DFT results

With PBE0, we obtain for Ca$_3$Al$_8$RhO$_{16}$ in Cm an enthalpy of formation of -2.94 eV atom⁻¹.

Calculations on CoNi$_2$Ge$_2$ in C2/m with DFT-r2SCAN yield an enthalpy of formation of -0.19 eV atom⁻¹.

With DFT-r2SCAN, we obtain for La2Y2Sn2O in I4/mmm an enthalpy of formation of -1.58 eV atom⁻¹.

Calculations on Ca$_2$Te$_7$O$_{16}$ in C2 with DFT-HSE06 yield an enthalpy of formation of -1.32 eV atom⁻¹.